orthorhombic Sc$_5$Ta$_2$N$_8$ (Cmcm, no. 63) / r2SCAN / cell volume V 669.6 Å³ / number of formula units Z 4
rutile titanium dioxide / BLYP / volume of the conventional unit cell (6 atoms) 65.52 Å³
SrN (C2/m) / r2SCAN / volume of the unit cell (16 atoms) 341.9 Å³
monoclinic In$_3$BiPt (Cm, no. 8) / LDA / cell volume 256.3 Å³ / number of formula units Z 2 / volume per atom 25.63 Å³
FeB-type titanium monosilicide (Pnma, no. 62) / AM05 / unit cell volume 115.7 Å³ / number of formula units Z 4
orthorhombic CuAl$_3$Te$_5$ (C222$_1$, no. 20) / r2SCAN+rVV10 / unit cell volume 1057 Å³ / number of formula units Z 4 / volume per atom 29.36 Å³
rhombohedral AgSn$_3$ (R-3m, no. 166) / PET-OMat-S (machine-learned potential) / unit cell volume (hexagonal axes, 12 atoms) 315.1 Å³
Cu2ZnSnO4 (P-3m1) / PBEsol / unit cell volume (Z = 1) 104.5 Å³ / volume per atom 13.06 Å³
tetragonal Ni$_5$Zn$_3$GaAs (P4mm, no. 99) / r2SCAN+rVV10 / volume of the unit cell 123.5 Å³ / number of atoms in the cell 10 / volume per atom 12.35 Å³
rhombohedral VNbCO (R3m, no. 160) / PBE / unit-cell volume (hexagonal axes) 126.8 Å³ / number of formula units Z 3
tetragonal CaSc$_2$Ir$_3$ (P4/mmm, no. 123) / r2SCAN / unit cell volume 105.0 Å³ / number of atoms in the cell 6 / volume per atom 17.50 Å³
tetragonal CaNiCuSi$_2$ (I-4m2, no. 119) / HSE06 / volume of the unit cell 157.0 Å³ / number of atoms in the cell 10
orthorhombic CsRb$_4$I$_5$ (Immm, no. 71) / r2SCAN / unit cell volume 1047 Å³ / number of formula units Z 2
AuCd-type MoPt / r2SCAN / unit cell volume 60.48 Å³ / number of formula units Z 2
orthorhombic Ca$_{10}$Ge$_{16}$B$_6$O$_{51}$ (Pba2, no. 32) / BLYP / unit cell volume 2007 Å³ / number of formula units Z 2 / volume per atom 12.09 Å³
orthorhombic BiMg$_2$VO$_6$ (Pnma, no. 62) / PBE+U / volume of the unit cell (40 atoms) 548.8 Å³
15R-zinc sulfide / PET-OMat-S (machine-learned potential) / cell volume (hexagonal axes, Z = 15) 606.7 Å³
orthorhombic PtZn$_7$Ag (Fmm2, no. 42) / PBEsol / cell volume (36 atoms) 509.7 Å³
tetragonal Hg$_2$SeTe (I-42d, no. 122) / PET-OMat-S (machine-learned potential) / cell volume V 540.6 Å³ / number of formula units Z 4
La2AuTe4 (#11) / r2SCAN+rVV10 / conventional cell volume (Z = 2) 434.4 Å³
TmFe4Ge2 (#136) / r2SCAN / unit cell volume 208.7 Å³ / number of atoms in the cell 14
hexagonal Hf$_6$RuSb$_2$ (P-62m, no. 189) / r2SCAN / volume of the conventional unit cell (Z = 1) 188.8 Å³
trigonal TiSnS$_3$Se (P3m1, no. 156) / LDA / unit-cell volume 117.6 Å³ / number of atoms in the cell 6
Fr2PtH2 (I4/mmm) / PBEsol / conventional cell volume 260.0 Å³ / number of atoms in the cell 10 / volume per atom 26.00 Å³